{"formula": "PbCuO2 (lead copper oxide)", "sg": "P4/mmm", "xc": "PBEsol", "unit cell volume [Å³]": 53.84, "number of atoms in the cell": 4}
{"formula": "Cs6MgGe6Si2", "sg": "Pa-3", "xc": "HSE06", "unit cell volume (60 atoms) [Å³]": 2563}
{"formula": "Bi3SbO2S4", "sg": "Cm", "xc": "PBEsol", "unit cell volume [Å³]": 440.8, "number of formula units Z": 2}
{"formula": "Sn6Ge5Si5", "sg": "P3m1", "xc": "PET-OMat-S+D3(BJ) (machine-learned potential)", "unit cell volume (16 atoms) [Å³]": 423.7}
{"formula": "Na2Al2O(BO3)2", "sg": "P-31c", "xc": "HSE06", "unit cell volume [Å³]": 311.2, "number of formula units Z": 2}
{"formula": "half-Heusler YNiSb", "xc": "PBEsol", "unit cell volume (Z = 4) [Å³]": 246.1}
{"formula": "GeHf3C3Sn", "sg": "P3m1", "xc": "PBE", "unit cell volume [Å³]": 145.4, "number of atoms in the cell": 8, "volume per atom [Å³]": 18.18}
{"formula": "Ba2CaRuO6", "sg": "Fm-3m", "xc": "PBEsol", "remark": "not the ground state", "unit cell volume (40 atoms) [Å³]": 567.8}
{"formula": "Cu2InAlO4 (copper indium aluminum oxide)", "sg": "Imm2", "xc": "SevenNet-l3i5+D3(BJ) (machine-learned potential)", "unit cell volume [Å³]": 380.2, "number of formula units Z": 4, "volume per atom [Å³]": 11.88}
{"formula": "tetragonal BaTiO3", "sg": "P4mm", "xc": "r²SCAN+rVV10", "unit cell volume [Å³]": 63.87, "number of atoms in the cell": 5}
{"formula": "Mn-Co-Zn compound MnCoZn2", "sg": "I4/mmm", "xc": "SevenNet-l3i5 (machine-learned potential)", "remark": "doubtful: it relaxed to a cell whose proportions differ from the given one's by over 8%", "unit cell volume (Z = 2) [Å³]": 102.5}
{"formula": "C40 NbSi2", "sg": "P6222", "xc": "r²SCAN+D3", "unit cell volume [Å³]": 128.9, "number of atoms in the cell": 9}
{"formula": "In4C3", "sg": "R-3m", "xc": "r2SCAN", "unit cell volume (hexagonal axes, 21 atoms) [Å³]": 356.2}
{"formula": "PbI2 (lead iodide)", "sg": "P-3m1", "xc": "HSE06+D3", "unit cell volume [Å³]": 120.6, "number of atoms in the cell": 3, "volume per atom [Å³]": 40.20}
{"formula": "WGeSi", "sg": "I4mm", "xc": "LAK", "unit cell volume [Å³]": 86.43, "number of atoms in the cell": 6, "volume per atom [Å³]": 14.41}
{"formula": "Ag-Al compound AgAl", "sg": "R-3m", "xc": "CHGNet 0.3.0 (machine-learned potential)", "unit cell volume (hexagonal axes, Z = 6) [Å³]": 205.6, "volume per atom [Å³]": 17.14}